DFT results

HSEsol gives La₄FeSb₂Se₁₀ (Pbcm, no. 57) a volume of the unit cell (68 atoms) of 1674 Å³ and a volume per atom of 24.62 Å³.
HISS+SOC predicts that Li₂Ga₂Se₃S (C2, no. 5) has a volume of the unit cell of 354.6 Å³ and a number of formula units Z of 2.
SCAN+rVV10 predicts that Pb₂Zn₂S₃Te (Pm, no. 6) has a volume of the unit cell of 207.2 Å³ and a number of atoms in the cell of 8.
r2SCAN gives LiPdH₃ (R3̄c, no. 167) a volume of the unit cell (hexagonal axes, Z = 6) of 251.4 Å³.
r²SCAN+U+rVV10 predicts that CrMoCl₆ (R3̄, no. 148) has a volume of the unit cell (hexagonal axes, 24 atoms) of 511.9 Å³ and a volume per atom of 21.33 Å³.
PBEsol gives CuAu-ordered Ga₂AsSb a volume of the unit cell of 102.4 Å³ and a number of formula units Z of 1.
r2SCAN predicts that KIn(SO4)2 (R-3) has a volume of the unit cell (hexagonal axes) of 491.8 Å³ and a number of formula units Z of 3.
r2SCAN predicts that Y₂Mg₃Pt₄ (P2₁/c, no. 14) has a volume of the unit cell of 350.8 Å³ and a number of atoms in the cell of 18.
r2SCAN predicts that Rh₃Pd (P4/mmm, no. 123) has a volume of the unit cell of 56.12 Å³ and a number of formula units Z of 1.
r2SCAN predicts that Sc₂B₂Se (P6̄m2, no. 187) has a volume of the unit cell (Z = 1) of 68.55 Å³ and a volume per atom of 13.71 Å³.
PBEsol predicts that NbTa₂Mo₃ (Cmm2, no. 35) has a volume of the unit cell of 196.6 Å³ and a number of formula units Z of 2.
r2SCAN gives BaNiN (Pnma, no. 62) a volume of the unit cell (Z = 12) of 714.6 Å³.
r2SCAN gives TlLuF6 (P-6m2) a volume of the unit cell (8 atoms) of 90.40 Å³.
r2SCAN gives Ni₅Ga₃ (Pmm2, no. 25) a volume of the unit cell of 92.00 Å³ and a number of formula units Z of 1.
r²SCAN-L gives NaRhS₂ (P3̄m1, no. 164) a volume of the unit cell (Z = 1) of 71.08 Å³.
r²SCAN+U predicts that AlVMoO7 (Pnma) has a volume of the unit cell of 561.6 Å³ and a number of atoms in the cell of 40.